DFT results

With GFN1-xTB (tight binding), we obtain for Ge2Sn [P-3m1] a cell volume V of 162.7 Å³ and a number of atoms in the cell of 6.
Calculations on Hf2ZrSnO8 [C2/m] with PBEsol yield a cell volume V (24 atoms) of 257.8 Å³ and a volume per atom of 10.74 Å³.
Calculations on TiNbN2 [P4/mmm] with PBE yield a cell volume V (Z = 1) of 41.31 Å³.
Calculations on Sr2NbO4 [Cmce] with r2SCAN yield a cell volume V of 409.1 Å³, a number of formula units Z of 4 and a volume per atom of 14.61 Å³.
With r2SCAN, we obtain for YNiSi3 [Cmmm] a cell volume V (Z = 4) of 325.0 Å³.
With PBEsol, we obtain for Cu2ZnBr4 [P-42m] a cell volume V of 170.0 Å³, a number of atoms in the cell of 7 and a volume per atom of 24.29 Å³.
Calculations on Sc5SbTe4 [Immm] with HSE06 yield a cell volume V of 501.8 Å³ and a number of atoms in the cell of 20.
With r2SCAN+rVV10, we obtain for Nb4Mn [I4/m] a cell volume V of 164.1 Å³ and a number of formula units Z of 2.
With r2SCAN+rVV10, we obtain for K3CmAs2S8 [C2/c] a cell volume V (56 atoms) of 1510 Å³.
With LDA, we obtain for Ti4Bi2Sb5As [Amm2] a cell volume V of 497.1 Å³, a number of atoms in the cell of 24 and a volume per atom of 20.71 Å³.
Calculations on SrMoFeP2 [I-4m2] with TPSS yield a cell volume V of 185.2 Å³ and a number of atoms in the cell of 10.
Calculations on Zn4Se3Te [P3m1] with r2SCAN yield a cell volume V of 193.4 Å³ and a number of formula units Z of 1.